AgCd₂AlSe₄ (P1), P1 order with 54% unlike pairs; HSE06 hybrid DFT; formation energy from the elements: -0.70 eV/atom
EuAg5 (P6/mmm), (10-11) surface, ending in Ag over Ag and Ag; r2SCAN meta-GGA; work function φ: 4.05 eV
BaFeAsO (P4/nmm); r2SCAN meta-GGA; optical reflectivity R at 450 nm: 28 %; optical reflectivity R at 550 nm: 20 %; optical reflectivity R at 633 nm: 23 %; optical reflectivity R at 650 nm: 24 %
BaCu₃In₃ (Pmmn); r2SCAN meta-GGA; zz component of the Ba electric-field-gradient tensor in its principal axis system: -1.01 ×10²¹ V/m²; (Vxx − Vyy)/Vzz at the Ba site: 0.09; magnitude of e²qQ/h at the Ba site: 5.77 MHz; highest ν_NQR(Ba): 2.89 MHz
Ta₃In (110) (P4/mmm), 7.2 Å film; BLYP (remark: doubtful: it includes the strain energy of another functional's geometry); surface energy per unit area: 1.42 J m-2
La₃BCCl₃ (100) (P2₁/m), Cl-terminated, with Cl and La beneath; r2SCAN meta-GGA; surface energy per unit area: 0.30 J m-2
BaAg2CuV2O8 (P-1), (001) surface, ending in half a plane of Cu over O, O, Ag, O, V, O and Ba, from the bulk band edges; HSE06 hybrid DFT; surface electron affinity (EA): 3.52 eV
PbTaNO₂ (Imma); HSE06 hybrid DFT; cell volume per atom: 13.3 Å³/atom
Sc₆RuIn₅ (Cmmm); r2SCAN meta-GGA; ρ × λ (worst axis): 43.4 ×10⁻¹⁶ Ω m²
C₁₂H₈N₆ (P2₁/c); r2SCAN+rVV10 shifted to the HSE06 gap; direct absorption edge (α = 1 μm⁻¹): 2.85 eV; computed onset–gap separation (E_onset − E_gap): 0.00 eV; direct absorption edge (α = 10 μm⁻¹): 4.03 eV; absorption coefficient at 589 nm from direct transitions: 0.00 per μm; maximum theoretical PV efficiency for a 0.5-micrometer-thick absorber (direct absorption only): 4.9 %
RaSn₃S₄ (Pm); HSE06 hybrid DFT; computed smallest direct gap: 1.32 eV; computed band gap with SOC: 1.27 eV; computed Eg^dir (with SOC): 1.27 eV
BaAg(CO₃)₂ (C2/c); r2SCAN meta-GGA; m*_DOS (electrons): 4.9 m₀; Nc at 300 K: 2.7e+20 per cm³; E(next same-spin CB) − E(lowest CB): 0.00 eV; hole effective mass: 4.3 m₀; hole density-of-states effective mass: 6.1 m₀; hole effective density of states (Nv) at 300 K: 3.8e+20 per cm³
NiTa1.5Sb0.5O6 (P42/mnm), random alloy; r2SCAN+U; mixing energy: 5.1 meV atom⁻¹; Ω (regular solution model): 0.122 eV per shared site; net spin magnetic moment per atom: 0.00 μB per atom; ρ: 7.94 g/cm3; excess volume relative to Vegard's law: 0.2 %
Sm₂Pt₃Ge₅ (Ibam); r2SCAN meta-GGA; cell volume per atom: 18.9 Å³/atom
RhPb₂ (Fm3̄m); DFT-LDA; computed electronic band gap: 0.00 eV; vs observed: RhPb2 (C16, I4/mcm): band gap 0 eV (a metal, no gap)
AgPd2F6 (P42/mnm); r2SCAN meta-GGA; highest spin moment in any atom-centred sphere: 1.24 Bohr magnetons
YMoTlB₃ (P3̄m1); r2SCAN meta-GGA; cell volume per atom: 13.5 Å³/atom
CdMg₃SeTe₃ (R3m), at 2 GPa; revPBE0; computed lowest direct bandgap: 2.960 eV
BaCu2Sn2 (C2/m); r2SCAN meta-GGA; real part of the relative permittivity at 633 nm: 6.5; ε2 at 633 nm: 16
CuGe₂As₃ (110) (Cc), terminated by half a layer of As, with Cu beneath; r2SCAN meta-GGA; surface energy averaged over both terminations: 0.80 J m-2; mean direction-averaged surface stress (tensile positive): 1.6 N/m
boron monosulfide (BS) (P3̄m1); rev-vdW-DF2; relative total energy (R3m phase taken as zero): -3.77 meV atom⁻¹
chromium pentafluoride (CrF₅) (Pbcm); r2SCAN+U+rVV10 (remark: without LO-TO splitting); highest optical phonon frequency at Γ: 837 1/cm
HfCoGa2 (I4mm); r2SCAN meta-GGA; DOS at the Fermi level: 0.41 per eV per atom
silver lanthanum molybdate (LaAgMo₂O₈) (I4̄); r2SCAN meta-GGA; E(VB) − E(VB−1): 0.00 eV
In₂Al₂PSb₂As (Pmm2); r2SCAN meta-GGA (remark: doubtful); electron effective mass: 0.15 m₀
Y2Pt3AgAl4 (P-4m2); r2SCAN meta-GGA; computed electronic band gap: 0.00 eV
YRu₄Sn₆ (I4̄2m); r2SCAN meta-GGA; formation energy from the elements: -0.33 eV/atom
holmium pentaphosphide (HoP₅) (P2₁/m), hole carriers; HSE06 hybrid DFT; thermoelectric power (TEP) at 900 K with doping of 1e+18 per cubic centimetre: 15 μV K⁻¹; thermoelectric power (TEP) at 900 K with doping of 1e+19 per cubic centimetre: 411 μV K⁻¹; thermoelectric power (TEP) at 900 K with doping of 1e+20 per cubic centimetre: 259 μV K⁻¹; thermoelectric power (TEP) at 900 K with doping of 1e+21 per cubic centimetre: 120 μV K⁻¹
LiMoP₂O₇ (P2₁); r2SCAN+U; effective electron mass in the b direction: 2.2 m₀; effective electron mass at 9° to the ab-plane normal: 2.4 m₀; effective mass mn* for electrons 9° away from the a axis: 4.3 m₀
pyrochlore Er₂Mn₂O₇ (211), terminated by half a layer of ErMn, with 2 O beneath, from the bulk band edges; r2SCAN+U (remark: 4f levels left out); surface electron affinity (EA): 4.44 eV
ZrRu3Ga2 (P4/mmm); r2SCAN meta-GGA; mean imaginary dielectric constant ε₂ due to interband transitions at wavelengths of 800 to 2500 nm: 13
CaTaNbO₆ (P3̄1c); r2SCAN meta-GGA (remark: has imaginary modes); ε_inf: 4.17; optical index n: 2.04; double refraction: 0.377; optical reflectivity at photon energies below Eg: 0.117; αe: 14.7 Å³ per formula unit; largest ωLO among the polar modes: 737 1/cm